LaScAgIn (space group F-43m) by r2SCAN meta-GGA -> interband ε2 (0.5 eV) 34, interband ε2 (0.75 eV) 55, interband ε2 (1 eV) 29, interband ε2 (1.25 eV) 26, interband ε2 (1.5 eV) 20, interband ε2 (2 eV) 11
cubic Ti4Fe3CaO12 (space group Im-3, No. 204) by a test of r²SCAN+U's magnetic order (no splitting calculated) (remark: not an altermagnet) -> mean altermagnetic splitting in HSE06 0.000 eV
orthorhombic nickel(II) sulfate (space group Pnma, No. 62) by r²SCAN+U -> Neel temperature 21 K, mean field temperature 27 K, Curie Weiss temperature -30 K, magnon bandwidth 7.5 meV, fastest magnon speed 4.3 km/s, slowest magnon speed 3.4 km/s [lab value: NiSO4 (CrVO4 type, Cmcm): Néel temperature = 37 K; NiSO4 (orthorhombic, Cmcm): Curie-Weiss temperature = -82 K]
monoclinic PaPmBa2As4 (space group P2/m, No. 10) by HSE06 hybrid DFT (remark: 4f levels left out) -> theoretical band gap 0.39 eV
GaSnO(BO3) (space group Pnma) by r2SCAN meta-GGA -> mean phonon frequency (Ga) 235 cm-1, mean phonon frequency (Sn) 132 cm-1, mean phonon frequency (B) 892 cm-1, mean phonon frequency (O) 503 cm-1
monoclinic RhNb8Ti2 (space group C2/m, No. 12) by r2SCAN meta-GGA -> mean Bader charge (Ti) 0.90 e, mean Bader charge (Nb) -0.02 e, mean Bader charge (Rh) -1.66 e
monoclinic Ga5As5H5IBr4 (space group Cm, No. 8), gap: HSE06, wavelength: 589, thickness: 500 by HSE06 (with r²SCAN's spin-orbit coupling added) -> theoretical band gap with spin-orbit coupling 1.48 eV, theoretical excess of the least direct gap over the band gap with spin-orbit coupling 0.00 eV
half-Heusler RuHfSb by HISS -> theoretical band gap 0.00 eV